Calculated properties

[r2SCAN meta-GGA] LaNi2Cu9 [I41/amd]: Ni quadrupolar coupling magnitude = 7.67 MHz, highest Ni NQR frequency = 4.21 MHz
[r2SCAN+rVV10] GaCa₃Na₃Sb₄ [#186]: Ca quadrupolar coupling magnitude = 0.771 MHz, highest Ca NQR frequency = 0.160 MHz, EFG V_zz (Ga) = 2.63 ×10²¹ V/m², EFG asymmetry parameter η at the Ga site = 0.00, Ga quadrupolar coupling magnitude = 10.9 MHz, highest Ga NQR frequency = 5.44 MHz